{"formula": "pyrite-type PtBi2", "sg": "Pa-3", "xc": "LAK", "unit cell volume [Å³]": 335.9, "number of formula units Z": 4}
{"formula": "Ba6GaBiSb", "sg": "P-6", "xc": "r2SCAN meta-GGA", "unit cell volume [Å³]": 386.2, "number of formula units Z": 1, "volume per atom [Å³]": 42.91}
{"formula": "Sr3CuFe2O6", "sg": "P4/mmm", "xc": "DFT (PBE)", "unit cell volume (Z = 1) [Å³]": 165.2}
{"formula": "Si2SnGe", "sg": "Pm", "xc": "DFT (PBE)", "unit cell volume [Å³]": 198.1, "number of formula units Z": 2}